Stillinger-Weber (force field) predicts that Cd4ZnSTe4 in Cm has a volume of 30.8 Å³ per atom.
r2SCAN+U predicts that Ba2ScMoO6 in P42/mnm has a Curie temperature of 17 K, a mean field temperature of 30 K, a Curie Weiss temperature of 30 K and a magnon bandwidth of 49 meV.
PBE0 gives the (Si_Ge + H_i) complex in α-quartz GeO2 in P3121 a binding energy (positive if they attract) (Si_Ge(0) + H_i(+1) → Si_Ge–H_i(+1)) of -0.05 eV.
r2SCAN meta-GGA predicts that K2DyPuO6 in Fm-3m (remark: 4f levels left out) has a calculated band gap of 2.12 eV.
r2SCAN+rVV10 gives CuAu(101) in contact with AlN(10−10) (remark: this method failed its lab check) a work of separation of 1.96 J/m², a work of adhesion (at most twice the metal's surface energy) of 1.96 J/m² and a contact angle of 67 degrees.
r2SCAN+U shifted to the HSE06 gap gives BaTi6O12 in C2/m a calculated onset above band gap of 0.03 eV, an onset of direct absorption at 10 per μm of 1.34 eV and an efficiency of an ideal solar cell 0.5 μm thick by direct absorption of 30.6 %.
HSE06 hybrid DFT predicts that Zn3S2Te in I-4m2 has a calculated band gap of 2.12 eV.
r2SCAN meta-GGA gives Cr3MoO6 in R3 (temperature: 300) a share of the heat-carrying phonons' scattering that is by four-phonon collisions at 300 K by the Boltzmann equation in r2SCAN of 1.9 %, a free path beyond which half of the heat is carried at 300 K by the Boltzmann equation in r2SCAN of 93.2 nm and a rise in the lattice thermal conductivity in r2SCAN at 300 K with one isotope of each element of 3.2 %.
r2SCAN meta-GGA gives MgZnSi2O6 in I222 a mean electronic relative permittivity of 2.427 and a long-wavelength refractive index (mean over directions) of 1.558.
r2SCAN meta-GGA gives HfCoAl4 in Pmma a plasma frequency of 3.13 eV, a rms Fermi velocity of 3.22 ×10⁵ m/s, a resistivity times mean free path of 17.6 ×10⁻¹⁶ Ω m², a lowest plasma frequency of 2.87 eV, a highest plasma frequency of 3.47 eV and a resistivity times mean free path along best axis of 14.6 ×10⁻¹⁶ Ω m².
r2SCAN+rVV10 with HSE06 band edges gives a Sb_i center in InAl2Sb3 in Cc (remark: further charges may be stable) a transition level above valence band (0/-1) of 0.68 eV and a transition level below conduction band (0/-1) of 0.94 eV.
HSE06 hybrid DFT gives PaNF in R-3m a calculated band gap of 0.65 eV.
r2SCAN meta-GGA gives BaSm2PtO5 in P4/mbm an electron density of states mass of 1.4 m_e, an effective density of conduction states at 300 K of 4e+19 per cm³, a distance to the next conduction band of 0.00 eV, a hole mass of 2.3 m_e, a hole density of states mass of 3.1 m_e and an effective density of valence states at 300 K of 1.4e+20 per cm³.
r2SCAN meta-GGA gives the (110) CaLaYAg surface in P4mm (film thickness 7.7 Å) a surface energy of 0.73 J/m².
r2SCAN meta-GGA gives Ho5Ni2Bi in I4/mcm a states at the Fermi level of 0.79 per eV per atom.
r2SCAN+U gives AgFe(CO3)2 in R-3 (evaluated at temperature T = 600 K) a lattice thermal conductivity within one 100 nm grain (a) of 2.0 W/(m K), a lattice thermal conductivity within one 100 nm grain (b) of 2.0 W/(m K) and a lattice thermal conductivity within one 100 nm grain (c) of 0.81 W/(m K).